First-principles data

Sc2SSe2 (space group Immm, No. 71) | r²SCAN | theoretical smallest direct gap 1.355 eV
cubic Fe3Al(100)/cubic La(110), coincidence cell 2 | r2SCAN+rVV10 | work of separation 2.75 J/m² | shortest distance across 2.62 Å | contact potential 1.13 eV
SrI2 (space group R-3m), sheet, 3 layers | mBEEF | surface ionization energy 7.27 eV
La3Mn2O7 (space group I4/mmm) | CHGNet 0.3.0 (machine-learned potential) | volume 13.7 Å³ per atom
CsAuP2S7 (space group C2/c) | r2SCAN+rVV10 | energy above hull 0.0 meV/atom | cohesive energy 3.52 eV/atom | density 3.56 g/cm³ | formation energy with spin-orbit coupling -0.506 eV/atom
ZrPd5Zn (space group P4/mmm, No. 123) | GGA-PBEsol | bulk modulus 162 GPa
TiW2 (space group P63/mmc) | HSE | elastic constant C33 363.3 GPa | elastic constant C44 69.92 GPa | Poisson's ratio (Hill average) 0.326 | longitudinal speed of sound in a polycrystal 5.143 km/s | transverse speed of sound in a polycrystal 2.611 km/s | elastic Debye temperature 338.5 K
TiNiH3 (space group Cmcm, No. 63) | r²SCAN | resistivity times mean free path along worst axis 14.7 ×10⁻¹⁶ Ω m²